Computed values

formula & theory & remark & result \\
\hline
amorphous Si-C (40 at.% C, balance Si, mass density 2.417 g cm⁻³) & r2SCAN+rVV10 & a learned potential made the glass; this method failed its lab check; its conductivities tend to be low & Allen-Feldman thermal conductivity (100 K) 0.419 W/(m K); Allen-Feldman thermal conductivity (150 K) 0.626 W/(m K); Allen-Feldman thermal conductivity (200 K) 0.763 W/(m K); Allen-Feldman thermal conductivity (250 K) 0.852 W/(m K); Allen-Feldman thermal conductivity (400 K) 0.984 W/(m K); Allen-Feldman thermal conductivity (500 K) 1.02 W/(m K) \\
amorphous As34Ag21Se23S22 & r2SCAN+rVV10 & a learned potential made the glass; this method failed its lab check; its conductivities tend to be low & Allen-Feldman thermal conductivity (100 K) 0.176 W/(m K); Allen-Feldman thermal conductivity (150 K) 0.188 W/(m K); Allen-Feldman thermal conductivity (200 K) 0.194 W/(m K); Allen-Feldman thermal conductivity (250 K) 0.196 W/(m K); Allen-Feldman thermal conductivity (400 K) 0.199 W/(m K); Allen-Feldman thermal conductivity (500 K) 0.200 W/(m K) \\
amorphous Zn60Sn32Al8 oxide & r2SCAN+rVV10 & a learned potential made the glass; this method failed its lab check; its conductivities tend to be low & Allen-Feldman thermal conductivity (600 K) 0.892 W/(m K) \\
amorphous Hf₀.₅₂Y₀.₄₈O₁.₇₆ & r2SCAN+rVV10 & a learned potential made the glass; this method failed its lab check; its conductivities tend to be low & Allen-Feldman thermal conductivity (100 K) 0.442 W/(m K); Allen-Feldman thermal conductivity (150 K) 0.610 W/(m K); Allen-Feldman thermal conductivity (200 K) 0.729 W/(m K); Allen-Feldman thermal conductivity (250 K) 0.812 W/(m K); Allen-Feldman thermal conductivity (400 K) 0.939 W/(m K); Allen-Feldman thermal conductivity (500 K) 0.976 W/(m K) \\